First-principles data

amorphous Si-Hf-Pb-O (cation ratio Si:Hf:Pb = 57:29:14)
functional: r2SCAN+rVV10
remark: a learned potential made the glass
constant-volume specific heat (harmonic approximation, 100 K): 0.161 J/(g K)
constant-volume specific heat (harmonic approximation, 150 K): 0.233 J/(g K)
constant-volume specific heat (harmonic approximation, 200 K): 0.292 J/(g K)
constant-volume specific heat (harmonic approximation, 250 K): 0.339 J/(g K)
constant-volume specific heat (harmonic approximation, 300 K): 0.377 J/(g K)
constant-volume specific heat (harmonic approximation, 400 K): 0.432 J/(g K)

amorphous Ti29Te71 oxide
functional: r2SCAN+rVV10
remark: a learned potential made the glass
constant-volume specific heat (harmonic approximation, 100 K): 0.192 J/(g K)
constant-volume specific heat (harmonic approximation, 150 K): 0.276 J/(g K)
constant-volume specific heat (harmonic approximation, 200 K): 0.339 J/(g K)
constant-volume specific heat (harmonic approximation, 250 K): 0.386 J/(g K)
constant-volume specific heat (harmonic approximation, 300 K): 0.421 J/(g K)
constant-volume specific heat (harmonic approximation, 400 K): 0.466 J/(g K)

amorphous Ta64Y31Ti5 oxide
functional: r2SCAN+rVV10
remark: a learned potential made the glass
constant-volume specific heat (harmonic approximation, 100 K): 0.143 J/(g K)
constant-volume specific heat (harmonic approximation, 150 K): 0.210 J/(g K)
constant-volume specific heat (harmonic approximation, 200 K): 0.261 J/(g K)
constant-volume specific heat (harmonic approximation, 250 K): 0.300 J/(g K)
constant-volume specific heat (harmonic approximation, 300 K): 0.329 J/(g K)
constant-volume specific heat (harmonic approximation, 400 K): 0.366 J/(g K)

amorphous Si:H (34 at.% H, mass density 2.067 g cm⁻³)
functional: r2SCAN+rVV10
remark: a learned potential made the glass
constant-volume specific heat (harmonic approximation, 100 K): 0.321 J/(g K)
constant-volume specific heat (harmonic approximation, 150 K): 0.499 J/(g K)
constant-volume specific heat (harmonic approximation, 200 K): 0.649 J/(g K)
constant-volume specific heat (harmonic approximation, 250 K): 0.766 J/(g K)
constant-volume specific heat (harmonic approximation, 300 K): 0.854 J/(g K)
constant-volume specific heat (harmonic approximation, 400 K): 0.969 J/(g K)

amorphous Ge50S25Se25
functional: r2SCAN+rVV10
remark: a learned potential made the glass
constant-volume specific heat (harmonic approximation, 500 K): 0.379 J/(g K)
constant-volume specific heat (harmonic approximation, 600 K): 0.382 J/(g K)

amorphous Si27.8Zr7.8O50.9N13.5
functional: r2SCAN+rVV10
remark: a learned potential made the glass
constant-volume specific heat (harmonic approximation, 500 K): 0.802 J/(g K)
constant-volume specific heat (harmonic approximation, 600 K): 0.851 J/(g K)

amorphous Zr53Al47 oxide
functional: r2SCAN+rVV10
remark: a learned potential made the glass
constant-volume specific heat (harmonic approximation, 100 K): 0.185 J/(g K)
constant-volume specific heat (harmonic approximation, 150 K): 0.307 J/(g K)
constant-volume specific heat (harmonic approximation, 200 K): 0.409 J/(g K)
constant-volume specific heat (harmonic approximation, 250 K): 0.488 J/(g K)
constant-volume specific heat (harmonic approximation, 300 K): 0.548 J/(g K)
constant-volume specific heat (harmonic approximation, 400 K): 0.626 J/(g K)

amorphous Te-Ge-As-Sb (24 at.% Ge, 10 at.% As and 8 at.% Sb, balance Te)
functional: r2SCAN+rVV10
remark: a learned potential made the glass
constant-volume specific heat (harmonic approximation, 100 K): 0.181 J/(g K)
constant-volume specific heat (harmonic approximation, 150 K): 0.204 J/(g K)
constant-volume specific heat (harmonic approximation, 200 K): 0.215 J/(g K)
constant-volume specific heat (harmonic approximation, 250 K): 0.220 J/(g K)
constant-volume specific heat (harmonic approximation, 300 K): 0.223 J/(g K)
constant-volume specific heat (harmonic approximation, 400 K): 0.226 J/(g K)

amorphous Fe-Co-Ta (35 at.% Co and 14 at.% Ta, balance Fe)
functional: DFT-r2SCAN
remark: a learned potential made the glass; some cells are partly ordered
constant-volume specific heat (harmonic approximation, 500 K): 0.324 J/(g K)
constant-volume specific heat (harmonic approximation, 600 K): 0.327 J/(g K)

amorphous Cr50Al25C25
functional: DFT-r2SCAN
remark: a learned potential made the glass
constant-volume specific heat (harmonic approximation, 500 K): 0.637 J/(g K)
constant-volume specific heat (harmonic approximation, 600 K): 0.654 J/(g K)

amorphous Fe-B-Zr (17 at.% B and 11 at.% Zr, balance Fe)
functional: DFT-r2SCAN
remark: a learned potential made the glass
constant-volume specific heat (harmonic approximation, 500 K): 0.452 J/(g K)
constant-volume specific heat (harmonic approximation, 600 K): 0.459 J/(g K)

amorphous Fe41P22Zr19Co18
functional: DFT-r2SCAN
remark: a learned potential made the glass
constant-volume specific heat (harmonic approximation, 500 K): 0.417 J/(g K)
constant-volume specific heat (harmonic approximation, 600 K): 0.422 J/(g K)